{"compound": "ThPb", "space_group": "I41/amd", "method": "BLYP", "unit cell volume [Å³]": 266.6, "number of formula units Z": 4, "volume per atom [Å³]": 33.32}
{"compound": "HfTmN2", "space_group": "R-3m", "method": "DFT (r2SCAN)", "unit cell volume (hexagonal axes) [Å³]": 149.3, "number of atoms in the cell": 12}
{"compound": "BaScAgSe3", "space_group": "P21/m", "method": "PET-OMat-S+D3(BJ) (machine-learned potential)", "unit-cell volume [Å³]": 301.5, "number of formula units Z": 2}
{"compound": "MnNbTa", "space_group": "Imma", "method": "SevenNet-l3i5 (machine-learned potential)", "unit cell volume [Å³]": 192.8, "number of atoms in the cell": 12, "volume per atom [Å³]": 16.07}
{"compound": "Nb14S5", "space_group": "Pnma", "method": "DFT (PBEsol)", "volume of the unit cell [Å³]": 1216, "number of formula units Z": 4}
{"compound": "Na2KSb", "space_group": "Fm-3m", "method": "r²SCAN+rVV10", "conventional cell volume (16 atoms) [Å³]": 451.0}
{"compound": "CdI2-type cobalt iodide", "method": "r²SCAN+rVV10", "unit cell volume [Å³]": 91.74, "number of atoms in the cell": 3}
{"compound": "MgCdZnSe3", "space_group": "Imm2", "method": "DFT (PBEsol)", "unit cell volume (Z = 2) [Å³]": 306.1}
{"compound": "BaFeO3", "space_group": "Pm-3m", "method": "WC", "cell volume [Å³]": 59.70, "number of formula units Z": 1, "volume per atom [Å³]": 11.94}
{"compound": "NpS2", "space_group": "P4/nmm", "method": "AM05", "cell volume V (6 atoms) [Å³]": 109.6}
{"compound": "SnGa2Be2O7", "space_group": "Cmc21", "method": "DFT (r2SCAN)", "unit cell volume [Å³]": 539.0, "number of atoms in the cell": 48}
{"compound": "KCN", "space_group": "Pmmn", "method": "HSEsol", "unit-cell volume [Å³]": 132.4, "number of atoms in the cell": 6}
{"compound": "CdMgBaSb2", "space_group": "F222", "method": "HSEsol", "volume of the conventional unit cell (20 atoms) [Å³]": 596.3, "volume per atom [Å³]": 29.81}
{"compound": "Ga2AlO4", "space_group": "C2/m", "method": "DFT (r2SCAN)", "cell volume (Z = 4) [Å³]": 342.4}
{"compound": "L21 InCu2Y", "method": "DFT (PBEsol)", "volume of the unit cell (Z = 4) [Å³]": 279.7}
{"compound": "D022 TaAl3", "space_group": "I4/mmm", "method": "PET-OMat-S (machine-learned potential)", "volume of the conventional unit cell [Å³]": 128.0, "number of formula units Z": 2}